Simulation summary

At the hybrid DFT (HSE06) level, tetragonal AgMg2InTe4 [I-42m] shows a calculated Eg^dir of 2.01 eV.